Calculated properties

crystal  symmetry  theory  result
zirconium disulphide (ZrS₂)  P4₂/nmc, #137  vdW-DF-cx  unit cell volume 122.3 Å³; number of formula units Z 2
Sr2ZrSnO6  P4/m  MACE-MPA-0+D3(BJ) (machine-learned potential)  unit cell volume 138.1 Å³; number of atoms in the cell 10
C1 Ni4 O11 Rb2  P3m1, #156  r2SCAN+rVV10  unit cell volume (Z = 1) 269.5 Å³; volume per atom 14.97 Å³
Ca1 Cl6 Na1 Sb1  P312, #149  PET-OMat-S (machine-learned potential)  unit cell volume 264.8 Å³; number of formula units Z 1
Ba1 Cu2 Ge1 S4  I-42m, #121  HSE06  unit cell volume (Z = 2) 347.2 Å³
RhTaO₄ (rhodium tantalum oxide)  I4₁md, #109  r2SCAN  unit cell volume (Z = 4) 269.3 Å³; volume per atom 11.22 Å³
Sc₂O (scandium oxide)  P-3m1, #164  vdW-DF-cx  unit cell volume 45.84 Å³; number of formula units Z 1
intermetallic Ti₂TaPt₃  Imma, #74  r2SCAN  unit cell volume 374.6 Å³; number of atoms in the cell 24; volume per atom 15.61 Å³
Al3InN4  P3m1  PBE+D3(BJ)  unit cell volume (8 atoms) 93.53 Å³; volume per atom 11.69 Å³
K₂LiIrCl₆ (potassium lithium iridium chloride)  I4/m, #87  PET-MAD-S 1.6 (machine-learned potential)  unit cell volume (Z = 2) 466.8 Å³; volume per atom 23.34 Å³
MnGeO4  Cmmm  PBE  unit cell volume (Z = 2) 115.7 Å³; volume per atom 9.645 Å³
Ge4 N3 P5  R3, #146  PET-OMat-S (machine-learned potential)  unit cell volume (hexagonal axes) 529.6 Å³; number of formula units Z 3
cubic silicon diphosphide  -  HSE06  unit cell volume 184.4 Å³; number of atoms in the cell 12
Cl1 Fe2 H1 O3  Pmn2₁, #31  r2SCAN+U+rVV10  unit cell volume 180.6 Å³; number of formula units Z 2
Sn  Pm-3m  r2SCAN+rVV10  unit cell volume 28.17 Å³; number of atoms in the cell 1
intermetallic Mg₂La₃In₄  C2/m, #12  r2SCAN  unit cell volume (Z = 2) 517.8 Å³